Calculated properties

Formula & Symmetry & System & Functional & Remark & Result \\
\hline
zincblende InP & - & boron-for-indium substitution, in the growth regime where the defect forms most readily & r2SCAN+rVV10 with HSE06 band edges & - & defect formation energy ΔH$_{D}$,q (q = 0, E$_{F}$ = E$_{V}$) 2.02 eV; defect formation energy ΔH$_{D}$,q (q = -1, E$_{F}$ = E$_{V}$) 4.16 eV \\
CaPd$_{3}$B & P4mm, #99 & strained +3% in shear between [001] and [110] & r²SCAN & - & minimum optical phonon frequency ω$_{min}$ at the Γ point (imaginary modes negative) 109.8 cm^-1 \\
In2RuTaO8 & P2/c & - & r²SCAN & - & theoretical density 7.45 g/cm³; cohesive energy (E$_{coh}$) 5.48 eV atom⁻¹ \\
Mo$_{6}$AlGe & Pm-3, #200 & - & GGA-PBEsol & - & minimum optical phonon frequency ω$_{min}$ at the Γ point (imaginary modes negative) 144.7 cm^-1 \\
NaMnSe$_{2}$ & R-3m, #166 & - & r²SCAN & - & largest atom-resolved magnetic moment 4.01 μB; μ$_{0M}$ 0.54 T; spin polarization ratio at the Fermi energy (absolute value) 100 %; energy gain of the FM state over the most stable alternative spin configuration 10.7 meV per magnetic atom \\
CuAuGa2S4 & I-4 & electrons & HSE06 + spin-orbit coupling & - & Seebeck coefficient S at T = 900 K and doping concentration 1e+18 cm⁻³ -413 μV K⁻¹; Seebeck coefficient S at T = 900 K and doping concentration 1e+19 cm⁻³ -223 μV K⁻¹; Seebeck coefficient S at T = 900 K and doping concentration 1e+20 cm⁻³ -81 μV K⁻¹ \\
calcite-type GaBO$_{3}$ & - & at the r2SCAN geometry & LAK & - & calculated electronic band gap 5.3 eV \\
Ga$_{4}$NP$_{3}$ & P3m1, #156 & - & vdW-DF3-opt1 & - & mean atomic volume 18 Å^3/atom \\
CaNi$_{2}$O$_{3}$ & Pmmn, #59 & using the CaCu$_{2}$O$_{3}$ cell parameters & GGA-PBEsol & - & calculated electronic band gap 0.0 eV \\
ZrTi$_{3}$C$_{2}$Sb$_{2}$ & P3m1, #156 & - & r²SCAN & - & real dielectric function ε$_{1}$(633 nm) -3.6; ε″(633 nm) 20 \\
periclase (MgO) & - & vacancy–nitrogen complex ($\mathrm{V_{O}}$–$\mathrm{N_{O}}$) & HSE & N_O–v_O(+5) may not be converged; shallow levels aren't counted & maximum stable charge 5 e \\
Nb$_{3}$Ge/O-terminated diamond(110) interface & - & - & r2SCAN with HSE06 band edges & this method failed its lab check & Schottky barrier height for electrons 3.63 eV; Schottky barrier height for holes 1.66 eV \\
PuNaK$_2$Br$_6$ & No. 14 & - & r2SCAN+rVV10 & - & shortest Pu–Br bond length 2.85 Å; shortest Na–Br bond length 2.90 Å; shortest K–Br bond length 3.26 Å \\
CuAu-ordered CuAlSe$_{2}$ & P-4m2, #115 & temperature: 300, grain: 20 & r2SCAN+rVV10 & - & r2SCAN-BTE phonon thermal conductivity at room temperature, maximised over all directions 9.15 W/(m K); lattice contribution to the thermal conductivity at room temperature (directional average, single isotope per element, r2SCAN + BTE) 8.53 W/(m K); τ$_{4ph}$⁻¹/τ$_{tot}$⁻¹ for heat-carrying modes (r2SCAN-BTE, T = 300 K) 19.0 %; phonon mean free path at which the normalized cumulative κ$_{L}$ reaches 0.5 (BTE with r2SCAN, T = 300 K) 85.5 nm; lattice thermal conductivity κ$_{a}$ at room temperature from r2SCAN BTE calculations 9.15 W/(m K); κ$_{ph}$(300 K) parallel to b from the Peierls–Boltzmann equation at the r²SCAN level 9.15 W/(m K) \\
La$_{2}$Bi$_{2}$Ti$_{3}$O$_{12}$ & Fmm2, #42 & electron carriers & r2SCAN + spin-orbit coupling & - & Seebeck coefficient S at T = 600 K and doping concentration 1e+18 cm⁻³ -524 μV K⁻¹; Seebeck coefficient S at T = 600 K and doping concentration 1e+19 cm⁻³ -326 μV K⁻¹; Seebeck coefficient S at T = 600 K and doping concentration 1e+20 cm⁻³ -136 μV K⁻¹; Seebeck coefficient S at T = 600 K and doping concentration 1e+21 cm⁻³ -63 μV K⁻¹ \\
GaSe$_{2}$ & P1, #1 & - & r2SCAN+rVV10 and r2SCAN & - & largest longitudinal piezoelectric stress constant 1.43 C m⁻²; max. longitudinal piezo coefficient d 31.6 pC/N; highest piezoelectric d constant for shear deformation 37.0 pC/N; magnitude of the hydrostatic piezoelectric coefficient d$_{h}$ 29.7 pC/N; largest longitudinal piezoelectric voltage constant 196 mV m/N; square of the maximum thickness-mode electromechanical coupling factor 17.4 % \\